Calculated properties

## K2MgSnTe4 (I-42m)
r2SCAN results
computed band-gap energy: 1.29 eV

## Ba6STe5 (C2/m)
r2SCAN+rVV10 results
energy above the convex hull: 23 meV atom⁻¹
atomisation energy per atom: 4.56 eV/atom
ρ: 5.00 g/cm³
energy of formation including the spin-orbit interaction: -2.142 eV/atom

## RbUO2(NO3)3 (R-3c)
HSE06 results
optical dielectric constant: 2.38
refractive index n: 1.54
birefringence δ: 0.158
electronic zero-frequency reflectivity R(0): 0.046
electronic contribution to the polarizability: 18.2 Å³ per formula unit

## SrNiSi (strontium nickel silicide) (Pnma)
r2SCAN results
principal component of the electric field gradient at the strontium site: -4.43 ×10²¹ V/m²
strontium electric field gradient (EFG) asymmetry parameter: 0.75
absolute value of eQV_zz/h at the strontium nucleus: 32.6 MHz
max. NQR freq. (Sr): 5.18 MHz
principal component of the electric field gradient at the nickel site: -3.17 ×10²¹ V/m²
nickel electric field gradient (EFG) asymmetry parameter: 0.71

## CuBe2GaSe4 (I-42m), at 600 K
r2SCAN results
ω at 50% κ_ph accumulation (100 nm grains): 64 cm^-1
ω at 90% κ_ph accumulation (100 nm grains): 151 cm^-1

## Cs2Ni3PdF12 (cesium nickel palladium fluoride) (R-3m)
r2SCAN+U results
electron band mass: 7.70 mₑ

## PtRhTe4 (platinum rhodium telluride) (P2/m), (100) facet, top layer 2 Te, then PtRh
r2SCAN+rVV10 results
outward relaxation of surface Te atoms relative to the slab center: 0.01 Å

## CsGeO5Pa (C2/c)
r2SCAN results
Cs 5p electron count per atom (filled states): 5.9
normalized first moment of the occupied Cs 5p projected density of states about the VBM: -5.86 eV
Pa 6d electron count per atom (filled states): 1.6
normalized first moment of the occupied Pa 6d projected density of states about the VBM: -2.98 eV
Pa 5f electron count per atom (filled states): 1.5
normalized first moment of the occupied Pa 5f projected density of states about the VBM: -1.71 eV

## At2Ca7H12 (P-6)
r2SCAN results
m_h* (ab plane): 2.4 mₑ
hole effective mass along [001]: 1.0 mₑ

## Ba2GdBiO6 (barium gadolinium bismuth oxide) (C2/m)
HSE06 results
computed minimum vertical gap between the valence and conduction bands: 3.66 eV
computed band gap including spin-orbit coupling: 3.60 eV

## intermetallic TiNbRu3Al3 (Pmm2)
PBEsol results
near-Fermi-level density of states (DOS, window half-width ≈ 0.2 eV): 0.731 states/eV per atom

## Ba2CuMoO6 (I4/mmm)
r2SCAN+U results
T_N: 41 K
T_ord (mean field): 85 K
θ_CW: -92 K
magnon band width: 46 meV
max. magnon speed: 38 km/s

## Cu3ZrSe4 (copper zirconium selenide) (Amm2)
r2SCAN results
plasma energy ħω_p: 2.64 eV
v_F,rms: 3.40 ×10⁵ m/s
interconnect figure of merit ρλ: 25.1 ×10⁻¹⁶ Ω m²
smallest intraband plasma frequency: 2.50 eV
highest plasma frequency ω_p in any direction: 2.86 eV
resistivity scaling figure of merit ρλ for the best axis: 21.3 ×10⁻¹⁶ Ω m²

## non-crystalline O60La40, Ga(La), averaged over sites
HSE06 results
remark: this method missed its lab check; a learned potential made the glass
vertical level position in the gap measured from E_V, charge change -1 to 0: 1.81 eV
vertical CTL (-1 → 0) depth from the CBM: 2.95 eV
vertical level position in the gap measured from E_V, charge change -1 to -2: 4.38 eV
vertical CTL (-1 → -2) depth from the CBM: 0.39 eV
vertical level position in the gap measured from E_V, charge change -2 to -1: 1.36 eV
vertical CTL (-2 → -1) depth from the CBM: 3.41 eV

## SnGeSeTe (R3m), (010) surface, 4.2 Å film
HISS results
computed band-gap energy: 1.45 eV

## Au(111)/CeO2(111)
r2SCAN+rVV10 results
d_min (film–substrate): 2.43 Å
interfacial dipole shift: 0.715 eV

## OSr2Te (P4/nmm), P = 8 GPa
r2SCAN results
volume: 24.1 Å^3/atom

## alpha-GeTe, Mn(i)
r2SCAN+rVV10 with HSE06 band edges results
remark: further charges may be stable
zero-phonon energy for electron capture at a centre of charge +2: 0.41 eV
Franck-Condon shift d_FC for capture of an electron by a center of charge +2: 0.13 eV
average phonon energy ⟨ħω⟩ for electron trapping at a defect of charge +2: 12 meV
PL peak position for radiative electron capture by the +2 charge state: 0.27 eV

## Li2NiSiO4 (Pmn21)
r2SCAN+U results
largest local moment: 1.66 Bohr magnetons
magnetisation μ_0M: 0.00 T
FM stabilisation energy against the most favourable competing order: -7 meV per magnetic atom

## CsBr3 (Pnma)
r2SCAN+rVV10 and r2SCAN results
most intense Raman peak: 143 cm^-1
percent area of the most intense Raman band: 23
absolute Raman scattering efficiency of the strongest line: 770 ×10⁻⁹ per cm per sr
Raman efficiency summed over all modes: 3300 ×10⁻⁹ per cm per sr
average electronic dielectric constant: 3.47

## intermetallic ScCu4ZnGa2 (R-3m)
r2SCAN results
volume-normalized absorption cross section of a small nanosphere in water (400–700 nm): 17 μm²/μm³
volume-normalized absorption cross section of a small nanosphere in water (700–1350 nm): 5.2 μm²/μm³

## intermetallic Ag4Zn4Al (I4/mmm)
r2SCAN results
principal component of the electric field gradient at the silver site: 2.16 ×10²¹ V/m²
silver electric field gradient (EFG) asymmetry parameter: 0.66
principal component of the electric field gradient at the zinc site: -0.88 ×10²¹ V/m²
zinc electric field gradient (EFG) asymmetry parameter: 0.80
absolute value of eQV_zz/h at the zinc nucleus: 2.58 MHz
max. NQR freq. (Zn): 0.706 MHz

## Ca2CdO6Se (R-3)
r2SCAN results
electron band mass: 0.48 mₑ

## PdIn (Pm-3m)
LAK results
lattice parameter along the a axis: 3.344 Å
observed: a = 3.249 Å (B2)

## PdAl (P213), +1.5% shear strain between [110] and [001]
PBEsol results
remark: without LO-TO splitting
maximum zone-center phonon frequency (no LO-TO splitting): 347 cm^-1

## amorphous Zr61Y39
r2SCAN results
remark: a learned potential made the glass; some cells are partly ordered; this method failed its lab check
sum of electronic and vibrational thermal conductivities at room temperature: 4.36 W/(m·K)
electronic thermal conductivity at room temperature: 3.84 W/(m·K)
vibrational thermal conductivity at room temperature: 0.52 W/(m·K)

## GeNi4SiSr2 (P-3m1)
r2SCAN results
Si 3p electron count per atom (filled states): 3.5
occupied Si 3p band centre relative to E_F: -3.39 eV

## ZrPtSi2 (zirconium platinum silicide) (Cmcm)
r2SCAN results
volume-normalized absorption cross section of a small nanosphere in water (400–700 nm): 14 μm²/μm³
volume-normalized absorption cross section of a small nanosphere in water (700–1350 nm): 4.2 μm²/μm³

## Tb2SiCl2 (P-3m1), Cl on Si's site, in the growth that favours it most
r2SCAN+rVV10 with HSE06 band edges results
remark: further charges may be stable; Its formation energy is below zero at every Fermi level, so either the crystal takes up this defect in bulk, or a competing phase that would limit it isn't listed
defect formation energy with E_F halfway between the VBM and CBM: -0.62 eV

## Sc2MnCuC (P4/mmm)
r2SCAN results
remark: With all its spins parallel, the crystal lies 229 meV per spin above this order in r2SCAN, which is far more than in the model. So its spins don't follow the model, and none of these values can be relied on
T_N: 973 K
T_ord (mean field): 1410 K
magnon band width: 402 meV
max. magnon speed: 72 km/s

## Na4PbO4 (sodium lead oxide) (P-1), Mn(Pb)
r2SCAN with HSE06 band edges results
remark: further charges may be stable
double donor level (+2/+1) below E_c: 2.51 eV

## intermetallic CsK2 (P63/mmc)
r2SCAN results
principal component of the electric field gradient at the cesium site: -0.34 ×10²¹ V/m²
cesium electric field gradient (EFG) asymmetry parameter: 0.00
absolute value of eQV_zz/h at the cesium nucleus: 0.028 MHz
max. NQR freq. (Cs): 0.006 MHz